Crystal & Symmetry & Case & Method & Remark & Result \\
\hline
Te2 V1 & #160 & ultrathin sheet, 1 layer & vdW-DF2 & doubtful: it includes the strain energy of another functional's geometry & energy of formation -0.10 eV per atom \\
Co1 Ni1 V1 Zn1 & #216 & - & r²SCAN & - & plasma frequency 2.57 eV; rms Fermi velocity 3.37 ×10⁵ m/s; resistivity times mean free path 25.6 ×10⁻¹⁶ Ω m²; spin polarisation of current 100 % \\
Ca5 S6 Sr1 & #12 & Li dopant on a Sr site & DD-RSH-CAM & - & transition level above valence band (+1/-1) 0.84 eV; transition level below conduction band (+1/-1) 3.40 eV \\
La4AuSn8 & Pmm2 & - & r²SCAN & - & nearest neighbours (Au–Sn) 2.67 Å; nearest neighbours (Sn–Sn) 2.88 Å; nearest neighbours (La–Sn) 3.29 Å \\